At the RPBE level, Hg5AgPd6(001) surface (space group P2/m) (remark: on (001), next to Pd) shows a RPBE activation energy for H2S dissociation from the gas phase of 0.32 eV, a RPBE energy barrier for H2S dissociation from the molecularly adsorbed state of 0.43 eV, a DFT-RPBE transition state energy for dissociative chemisorption of H2S of 0.321 eV and a final-state energy EFS for H2S dissociation (adjacent fragments, RPBE) of -0.05 eV.